First-principles data

* GaAuSe2 (No. 115): rev-vdW-DF2 mean atomic volume 25.5 Å³ per atom
* K3YAs2S8 (C2/c): r2SCAN+rVV10 electron occupation of the 3p subshell per potassium atom 6.0, occupied K 3p band center relative to the valence band maximum -12.87 eV, electron occupation of the 4d subshell per yttrium atom 1.7, electron occupation of the 4s subshell per arsenic atom 1.4, occupied As 4s band center relative to the valence band maximum -12.93 eV, electron occupation of the 4p subshell per arsenic atom 2.7
* Bi3Ni2 (No. 167): DFT (r2SCAN) absolute value of the nuclear quadrupole coupling constant of bismuth 405 MHz, highest Bi NQR frequency 67.0 MHz
* NaKS (No. 194): hybrid DFT (HSE06) calculated Eg 3.28 eV
* C7H9AgF4O4S2 (P-1): r2SCAN+rVV10 pressure derivative of the band gap -138 meV/GPa, calculated band gap volume deformation potential 2.31 eV, calculated volume deformation potential of the minimum direct band gap 2.05 eV, hydrostatic bulk modulus 16.8 GPa
* Pd2FrF5 (No. 74): DFT (r2SCAN) net magnetic moment μ 0.00 μ_B/atom
* In2Ga3AlSb6 (P3m1): DFT (LDA) (remark: doubtful: it includes the strain energy of another functional's geometry) ΔEf -0.07 eV/atom
* SnGa4Sb2Se (No. 121), 300 K: r2SCAN+rVV10 frequency at which the normalised accumulated lattice thermal conductivity for 100 nm crystallites reaches 50% 56 cm^-1, frequency at which the normalised accumulated lattice thermal conductivity for 100 nm crystallites reaches 90% 108 cm^-1
* Ag3ScP2O8 (No. 12), mobile holes (h⁺): HSE06 + SOC (remark: The holes are so heavy that they may hop rather than move in bands, which the calculation assumes) thermoelectric power (TEP) at 300 K with doping of 1e+18 per cubic centimetre 776 μV K⁻¹, thermoelectric power (TEP) at 300 K with doping of 1e+19 per cubic centimetre 578 μV K⁻¹, thermoelectric power (TEP) at 300 K with doping of 1e+20 per cubic centimetre 379 μV K⁻¹, thermoelectric power (TEP) at 300 K with doping of 1e+21 per cubic centimetre 181 μV K⁻¹
* Zn2Mg3Sr (No. 12): DFT (r2SCAN) ΔEf -0.14 eV/atom
* HfO2-Al2O3-SiO2 glass (26.7 mol% SiO2 and 21.2 mol% Al2O3, balance HfO2): r2SCAN+rVV10 (remark: a learned potential made the glass) density (d) 5.956 g/cc, modulus of elasticity 123.929 GPa, mean cation coordination number 5.207, average nearest-neighbor bond length 1.940 Å, formation energy relative to the pure elements -3.357 eV/atom
* Si3GeS6Se2 (No. 1): DFT (r2SCAN) (remark: doubtful: it includes the strain energy of another functional's geometry) mixing enthalpy with respect to Cm Si2S3Se and Cm Ge2S3Se 2.866 meV/atom